TiZnO<sub>3</sub> [Cmc2<sub>1</sub>, orthorhombic] was studied in r2SCAN meta-GGA, where its low-frequency dielectric constant equals 122.0. When TiZnO3 (R-3) is measured, the static permittivity is 21 (ceramic, microwave frequency).
Within HSE06 hybrid DFT, AlCuSiSe<sub>4</sub> [I-4, tetragonal] is found to have a theoretical direct gap E<sub>g</sub>^dir of 2.25 eV, a crystallographic density D<sub>x</sub> of 4.50 g/cc and a signed distance to the hull of all other phases (positive above) of 50 meV per atom. In the lab, AlCuSiSe4 (tetragonal) shows a density of 4.23 g/cm³.
Within HSE06 hybrid DFT, CeAgPa2O8 [F222] is found to have a theoretical bandgap energy of 1.87 eV.
Within r2SCAN+rVV10 with HSE06 band edges, Tm<sub>Cs</sub> in ZnTmCsSe<sub>3</sub> [Cmcm, orthorhombic] (remark: further charges may be stable; 4f levels left out) is found to have a transition level (+2/-1) above E<sub>v</sub> of 2.19 eV, a transition level (+2/-1) below E<sub>c</sub> of 0.88 eV, a double acceptor level (-1/-2) above E<sub>v</sub> of 2.71 eV and a double acceptor level (-1/-2) below E<sub>c</sub> of 0.36 eV.
Within r2SCAN meta-GGA, the (0001) surface of hcp Dy [P63/mmc] (ending in Dy over Dy) (remark: 4f moments left out) is found to have a m<sub>loc</sub> of the uppermost Dy sites of 0.18 μB.
Ir<sub>2</sub>P [Fm-3m, cubic] was studied in r2SCAN meta-GGA, where its lowest principal value of ρ<sub>e</sub>-ph at room temperature from the r2SCAN functional equals 3.85 μΩ cm, its ratio of the largest to the smallest principal resistivity calculated with r2SCAN equals 1.00, its phonon contribution to the resistivity at 77 K (Ziman formula, r2SCAN meta-GGA) equals 0.63 μΩ cm, its r2SCAN phonon-limited TCR at room temperature equals 0.369 % per K, its Drude relaxation time at room temperature (r2SCAN) equals 20.1 fs and its ħω_p (r²SCAN) equals 7.94 eV.
β-Mo<sub>2</sub>N was studied in RPBE, where its net magnetization equals 0.00 μB per atom.
Within r2SCAN with HSE06 band edges, W<sub>Nb</sub> in NbInO<sub>4</sub> [C2/m, monoclinic] (remark: further charges may be stable) is found to have a donor level (+1/0) above E<sub>v</sub> of 3.98 eV.
A (102) slab of Zn<sub>4</sub>O<sub>3</sub>S [I-42m, tetragonal] (Zn termination above Zn<sub>2</sub>O<sub>3</sub>S) was studied in r2SCAN meta-GGA, where its mean tensile surface stress (τ<sub>11</sub> + τ<sub>22</sub>)/2 equals -0.3 N/m.
Sc<sub>2</sub>O<sub>2</sub>S [P6<sub>3</sub>/mmc, hexagonal] (temperature: 600 K) was studied in r2SCAN meta-GGA, where its phonon thermal conductivity equals 7.0 W m-1 K-1, its phonon thermal conductivity of the isotopically pure crystal equals 7.1 W m-1 K-1, its lattice contribution to the thermal conductivity with 100 nm grains equals 5.9 W m-1 K-1, its thermal diffusivity α (lattice only) equals 2.4 mm²/s, its volumetric heat capacity at constant volume equals 2.88 MJ/(m³ K) and its mode-heat-capacity-weighted average anharmonic linewidth as a percentage of frequency equals 2.5.
TaAgO<sub>3</sub> [R-3c, rhombohedral] was studied in HSE06 hybrid DFT, where its theoretical bandgap energy equals 3.41 eV.
Within r2SCAN+rVV10, IGZO glass (Zn:Ga:In = 69:22:9) (remark: a learned potential made the glass) is found to have a mass density ρ<sub>m</sub> of 5.53 g/cc.
AlZnPd<sub>4</sub>Hf<sub>2</sub> [P-3m1, trigonal] was studied in r2SCAN meta-GGA, where its product of resistivity and electron mean free path along the least favourable axis equals 14.9 ×10⁻¹⁶ Ω m².
Within r2SCAN+U+rVV10, MnLi<sub>2</sub>I<sub>5</sub> [Cm, monoclinic] is found to have a net magnetization of 0.00 μB per atom.
TaSr<sub>2</sub>N<sub>3</sub> [C2/c, monoclinic] was studied in r2SCAN meta-GGA, where its formation energy from the elements equals -1.36 eV/atom.
Within HSE06 hybrid DFT, two-layer pseudowollastonite (CaSiO<sub>3</sub>) is found to have a theoretical direct gap E<sub>g</sub>^dir of 6.58 eV.
the LaCu<sub>2</sub>(10-11)/Ca<sub>3</sub>WO<sub>6</sub>(10-1) interface was studied in r2SCAN+rVV10 (remark: this method failed a lab check: work of separation), where its work of separation W<sub>sep</sub> equals 1.35 J/m².
Ga<sub>4</sub>Pt<sub>3</sub>ScLa<sub>2</sub> [P-4m2, tetragonal] was studied in r2SCAN meta-GGA, where its platinum 5d occupation number per atom equals 8.9, its Pt 5d-band center vs. E<sub>F</sub> (occupied states) equals -3.52 eV, its gallium 4s occupation number per atom equals 1.2, its Ga 4s-band center vs. E<sub>F</sub> (occupied states) equals -6.55 eV, its gallium 4p occupation number per atom equals 2.2 and its Ga 4p-band center vs. E<sub>F</sub> (occupied states) equals -2.69 eV.
AlHgIO<sub>6</sub> [P-31c, trigonal] was studied in r2SCAN meta-GGA, where its electron effective mass equals 0.29 m₀.
Within HSE06 hybrid DFT, BSiPN<sub>4</sub> [R3, rhombohedral] ((10-10) plane strained biaxially by +3%) is found to have a theoretical bandgap energy of 5.36 eV.
PdFe<sub>2</sub>S<sub>4</sub> [P2/c, monoclinic] was studied in r2SCAN+rVV10, where its crystallographic density D<sub>x</sub> equals 3.94 g/cc, its signed distance to the hull of all other phases (positive above) equals 116 meV per atom, its cohesive energy E<sub>c</sub> equals 4.22 eV/atom and its D(E<sub>F</sub>) equals 0.17 per eV per atom.
Within r2SCAN meta-GGA, Ag<sub>3</sub>PdNi<sub>4</sub> [Fmmm, orthorhombic] is found to have a net magnetization of 0.33 μB per atom.
Within r2SCAN meta-GGA, ScIr2Ga [Fm-3m] is found to have an average DOS within approximately ±0.2 eV of the Fermi level of 0.095 states/eV per atom.
tetragonal spinel Cr<sub>2</sub>FeO<sub>4</sub> was studied in r2SCAN+U, where its F<sub>vib</sub>(50 K) equals 73 meV per atom, its F<sub>vib</sub>(100 K) equals 73 meV per atom, its F<sub>vib</sub>(200 K) equals 66 meV per atom, its F<sub>vib</sub>(298 K) equals 54 meV per atom, its F<sub>vib</sub>(600 K) equals -20 meV per atom and its F<sub>vib</sub>(1000 K) equals -173 meV per atom.